Computed values

Compound  Symmetry  Method  Result
KCo2RhCl8  R-3, rhombohedral  r2SCAN+U+rVV10  magnetic polarization J 0.25 T
MnCu<sub>2</sub>Zn<sub>6</sub>  C2/m  r2SCAN  shear modulus G 34.9 GPa; Young's modulus E 94.6 GPa; Poisson's ratio 0.35; volumetric mass density 7.93 g/cm3; modulus of hydrostatic compression 108 GPa; universal anisotropy index (5G_V/G<sub>R</sub> + K<sub>V</sub>/K<sub>R</sub> − 6) 2.0